compound; space group; case; functional; force from third-order IFCs as % of that from second-order IFCs at classical thermal displacements; percent 4-phonon contribution to τ⁻¹ of heat-carrying phonons; percentage of lattice thermal conductivity from wave-like tunnelling
Sr3V2H2O5; Immm, orthorhombic; at 300 K; r2SCAN meta-GGA; 14; 7; 4
RhSbP; P21/c; at 300 K; r2SCAN meta-GGA; 13; 2; 0.00
Sr2BiRuO6; P21/c, monoclinic; at 300 K; r2SCAN meta-GGA; 18; 18; 42
Y2GeSe4; Fd-3m; at 300 K; r2SCAN+rVV10; 21; 7; 12
Na3BiMg2O6; C2/m; at 300 K; r2SCAN meta-GGA; 16; 6; 5
Rb2PtAs2; Cmcm, orthorhombic; at 300 K; r2SCAN+rVV10; 23; 16; 15
NaTiSi2O6; P-1, triclinic; at 600 K; r2SCAN+U; 20; 14; 27
B8O; Pm, monoclinic; at 300 K; r2SCAN meta-GGA; 11; 1; 0.00
K2ZnSi2O6; C2221; at 600 K; r2SCAN meta-GGA; 21; 30; 53
perovskite NdRhO3; Pnma; at 300 K; r2SCAN meta-GGA; 16; 7; 5
BaCa2Se3; P-3m1, trigonal; at 600 K; r2SCAN+rVV10; 27; 17; 6
AuGaO2; R-3m, rhombohedral; at 300 K; r2SCAN meta-GGA; 16; 13; 1